Computed values

| formula | space group | functional | remark | result |
|---|---|---|---|---|
| lithium hydroxide | Ama2, No. 40 | r²SCAN+D4 | - | conventional cell volume (12 atoms) 91.08 Å³; volume per atom 7.590 Å³ |
| silver iron manganese oxide AgFeMnO4 | Imma, No. 74 | PET-OMat-S (machine-learned potential) | not the ground state | volume of the unit cell 335.5 Å³; number of formula units Z 4; volume per atom 11.98 Å³ |
| europium palladium silicide EuPdSi | P213, No. 198 | PBE+U | - | unit-cell volume 276.2 Å³; number of formula units Z 4 |
| beta-platinum(IV) oxide | Pnnm, No. 58 | r2SCAN | - | cell volume V (Z = 2) 64.77 Å³; volume per atom 10.80 Å³ |
| Ni5Pd3Cu4Sn4 intermetallic | Pmmm, No. 47 | r2SCAN | - | cell volume 222.7 Å³; number of formula units Z 1 |
| Zr3Nb2Rh3 | P63/mcm | PBE | - | volume of the unit cell (16 atoms) 296.0 Å³ |
| AlB2-type zirconium diboride | P6/mmm, No. 191 | PET-OMAD-S (machine-learned potential) | - | unit cell volume 30.23 Å³; number of formula units Z 1 |
| gallium niobium carbide GaNbC2 | P63mc, No. 186 | PBEsol | - | cell volume V 107.5 Å³; number of formula units Z 2; volume per atom 13.44 Å³ |
| ZnCd5Se5Te | Cm | PET-MAD-S 1.6 (machine-learned potential) | - | unit-cell volume (24 atoms) 688.7 Å³; volume per atom 28.70 Å³ |
| scandium titanium nitride ScTi3N5 | Cmc21, No. 36 | r2SCAN | - | cell volume V (72 atoms) 756.7 Å³ |
| iron rhodium | P4/nmm, No. 129 | r2SCAN | - | conventional cell volume 53.08 Å³; number of atoms in the cell 4 |
| sulphur | P3221, No. 154 | PBEsol+SOC | - | conventional cell volume (3 atoms) 74.29 Å³; volume per atom 24.76 Å³ |
| HgLiAgSiTe4 | I-4, No. 82 | HSE06 | - | unit cell volume (16 atoms) 495.8 Å³ |
| YbV31C31H | C2/m, No. 12 | r2SCAN | - | volume of the unit cell 1157 Å³; number of atoms in the cell 128 |
| C10H16BrCuN4Se2 | C2/c, No. 15 | r²SCAN+rVV10 | - | cell volume V 1473 Å³; number of atoms in the cell 136; volume per atom 10.83 Å³ |
| NbTlCGe | R3m, No. 160 | PBE | - | unit-cell volume (hexagonal axes, 12 atoms) 260.5 Å³ |
| barium tin germanide Ba2SnGe2 | Cmmm, No. 65 | r2SCAN | - | unit-cell volume 315.9 Å³; number of atoms in the cell 10; volume per atom 31.59 Å³ |
| L21 AlRu2Nb | - | vdW-DF3-opt1 | - | unit cell volume 231.5 Å³; number of formula units Z 4 |
| TbMgCd4 intermetallic | F-43m, No. 216 | PBE | - | unit cell volume (Z = 4) 568.8 Å³; volume per atom 23.70 Å³ |
| ordered Cd0.25Zn0.75Se | P-43m, No. 215 | PBEsol | - | unit cell volume (8 atoms) 190.6 Å³ |
| nickel germanide | Pmmn, No. 59 | PET-OMat-S (machine-learned potential) | - | unit cell volume 53.02 Å³; number of formula units Z 2 |
| copper(I) dicyanamide | Cmcm, No. 63 | vdW-DF3-opt1 | doubtful: it relaxed to a cell whose proportions differ from the given one's by over 8% | unit cell volume 304.5 Å³; number of atoms in the cell 24; volume per atom 12.69 Å³ |
| sodium indate | R-3m, No. 166 | r²SCAN0 | - | unit cell volume (hexagonal axes) 145.2 Å³; number of atoms in the cell 12 |
| TiCo2As | Fm-3m | r2SCAN | - | conventional cell volume 199.7 Å³; number of formula units Z 4 |